Simulation summary

CoCr2O4 (F-43m) by rigid-ion Morse (force field) => unit-cell volume 589.6 Å³, number of formula units Z 8